r2SCAN+rVV10 gives C16H14N2OS (P21) a unit cell volume (68 atoms) of 665.7 Å³.